Computed values

formula	space group	case	functional	remark	result	measured
rock-salt InSb	-	-	MACE-MPA-0 (machine-learned potential)	-	Hill shear modulus 18.09 GPa; E<sub>VRH</sub> 47.98 GPa; elastic tensor component C<sub>11</sub> 104.0 GPa; elastic tensor component C<sub>12</sub> 16.93 GPa; elastic tensor component C<sub>44</sub> 9.09 GPa; Hill-averaged Poisson ratio 0.326	InSb (sphalerite, F-43m): Poisson's ratio = 0.27; InSb (zincblende, F-43m): shear modulus = 24.2 GPa (isotropic polycrystal average), Young's modulus = 61.9 GPa (isotropic polycrystal average)
BeCdSe2	I-42d	-	PET-OMAD-S (machine-learned potential)	-	Hill shear modulus 28.01 GPa; E<sub>VRH</sub> 73.04 GPa; elastic tensor component C<sub>11</sub> 92.54 GPa; elastic tensor component C<sub>12</sub> 51.28 GPa; elastic tensor component C<sub>13</sub> 49.69 GPa; elastic tensor component C<sub>33</sub> 75.90 GPa	-
In<sub>3</sub>AuBa	I4mm, No. 107	-	PET-MAD-S 1.6 (machine-learned potential)	-	Hill shear modulus 22.22 GPa; E<sub>VRH</sub> 58.41 GPa; elastic tensor component C<sub>11</sub> 80.74 GPa; elastic tensor component C<sub>12</sub> 24.37 GPa; elastic tensor component C<sub>13</sub> 48.48 GPa; elastic tensor component C<sub>33</sub> 72.61 GPa	-
Sc<sub>2</sub>LuF<sub>9</sub>	R-3, No. 148	-	PET-MAD-S 1.6 (machine-learned potential)	-	Hill shear modulus 42.95 GPa; E<sub>VRH</sub> 110.9 GPa; maximum phonon frequency at Γ (simulation cell) 577.9 1/cm; Hill-averaged Poisson ratio 0.291; longitudinal sound velocity v<sub>l</sub> (polycrystalline) 5.515 km/s; polycrystalline shear wave velocity 2.994 km/s	-
PbO	Fm-3m, No. 225	same cell size and shape as BaO	DFT-PBEsol	-	Hill shear modulus 21.33 GPa; E<sub>VRH</sub> 53.63 GPa; elastic tensor component C<sub>11</sub> 50.73 GPa; elastic tensor component C<sub>12</sub> 29.89 GPa; elastic tensor component C<sub>44</sub> 34.32 GPa; Hill-averaged Poisson ratio 0.257	-
AuAgBr<sub>3</sub>Cl	Cc, No. 9	-	rVV10	-	Hill shear modulus 7.09 GPa; E<sub>VRH</sub> 19.27 GPa; maximum phonon frequency at Γ (simulation cell) 279.9 1/cm; mixing energy relative to AgAuCl<sub>4</sub> and AgAuBr<sub>4</sub> in the C2/c structure 3.626 meV atom⁻¹; Hill-averaged Poisson ratio 0.360	-
Ga<sub>2</sub>Pd<sub>5</sub>Mg	I4/mmm, No. 139	-	PET-MAD-S 1.6 (machine-learned potential)	-	Hill shear modulus 51.81 GPa; E<sub>VRH</sub> 137.4 GPa; elastic tensor component C<sub>11</sub> 194.5 GPa; elastic tensor component C<sub>12</sub> 98.07 GPa; elastic tensor component C<sub>13</sub> 109.7 GPa; elastic tensor component C<sub>33</sub> 160.5 GPa	-
ordered Mg<sub>0.5</sub>Hg<sub>0.5</sub>SiP<sub>2</sub>	I-4, No. 82	-	DFT-PBEsol	-	Hill shear modulus 37.17 GPa; E<sub>VRH</sub> 96.68 GPa; elastic tensor component C<sub>11</sub> 119.8 GPa; elastic tensor component C<sub>12</sub> 61.76 GPa; elastic tensor component C<sub>13</sub> 65.71 GPa; elastic tensor component C<sub>33</sub> 102.4 GPa	-
PtZnLa<sub>2</sub>O<sub>6</sub>	R-3, No. 148	-	PET-OMat-S (machine-learned potential)	-	Hill shear modulus 46.60 GPa; E<sub>VRH</sub> 126.6 GPa; elastic tensor component C<sub>11</sub> 225.2 GPa; elastic tensor component C<sub>12</sub> 146.4 GPa; elastic tensor component C<sub>13</sub> 103.0 GPa; elastic tensor component C<sub>33</sub> 196.5 GPa	-
ordered Cs<sub>0.5</sub>K<sub>2.5</sub>P	P3m1, No. 156	-	DFT (LDA)	-	Hill shear modulus 8.24 GPa; E<sub>VRH</sub> 21.68 GPa; elastic tensor component C<sub>11</sub> 32.12 GPa; elastic tensor component C<sub>12</sub> 17.72 GPa; elastic tensor component C<sub>13</sub> 8.90 GPa	-
WSnZn<sub>2</sub>Mg<sub>2</sub>O<sub>8</sub>	C2/m, No. 12	-	SevenNet-l3i5 (machine-learned potential)	-	Hill shear modulus 51.82 GPa; E<sub>VRH</sub> 137.3 GPa; Hill-averaged Poisson ratio 0.325; longitudinal sound velocity v<sub>l</sub> (polycrystalline) 5.740 km/s; polycrystalline shear wave velocity 2.926 km/s; Debye characteristic temperature from elastic data 426.9 K	-
Zn<sub>4</sub>MoTi	P4/mmm, No. 123	-	MACE-MPA-0 (machine-learned potential)	doubtful: it relaxed to a cell whose proportions differ from the given one's by over 8%	Hill shear modulus 49.58 GPa; E<sub>VRH</sub> 131.8 GPa; elastic tensor component C<sub>11</sub> 189.9 GPa; elastic tensor component C<sub>12</sub> 113.2 GPa; elastic tensor component C<sub>13</sub> 112.8 GPa; elastic tensor component C<sub>33</sub> 132.6 GPa	-
Gd2MnCo2	Immm	-	MACE-MPA-0 (machine-learned potential)	not the ground state	Hill shear modulus 26.05 GPa; E<sub>VRH</sub> 70.07 GPa; Hill-averaged Poisson ratio 0.345; longitudinal sound velocity v<sub>l</sub> (polycrystalline) 3.549 km/s; polycrystalline shear wave velocity 1.728 km/s; Debye characteristic temperature from elastic data 218.4 K	-
InCa<sub>2</sub>KCl<sub>6</sub>	R3, No. 146	-	PET-MAD-S 1.6 (machine-learned potential)	-	Hill shear modulus 9.57 GPa; E<sub>VRH</sub> 25.37 GPa; elastic tensor component C<sub>11</sub> 41.10 GPa; elastic tensor component C<sub>12</sub> 23.96 GPa; elastic tensor component C<sub>13</sub> 17.25 GPa; elastic tensor component C<sub>33</sub> 27.19 GPa	-
LaBiFeAlO6	R3	-	MACE-MPA-0 (machine-learned potential)	not the ground state	Hill shear modulus 65.67 GPa; E<sub>VRH</sub> 169.8 GPa; elastic tensor component C<sub>11</sub> 250.1 GPa; elastic tensor component C<sub>12</sub> 122.2 GPa; elastic tensor component C<sub>13</sub> 68.33 GPa; elastic tensor component C<sub>33</sub> 225.8 GPa	-
CuPdLa<sub>2</sub>	Amm2, No. 38	-	MACE-MPA-0 (machine-learned potential)	-	Hill shear modulus 11.25 GPa; E<sub>VRH</sub> 31.15 GPa; Hill-averaged Poisson ratio 0.384; longitudinal sound velocity v<sub>l</sub> (polycrystalline) 2.876 km/s; polycrystalline shear wave velocity 1.248 km/s; Debye characteristic temperature from elastic data 142.2 K	-